Calculations on trigonal NiAl2 [No. 164] with SevenNet-0 (machine-learned potential) yield a cell volume V of 41.42 Å³, a number of formula units Z of 1 and a volume per atom of 13.81 Å³. With PBE+U, we obtain for monoclinic KGdPdO3 [No. 12] a cell volume V (24 atoms) of 376.1 Å³.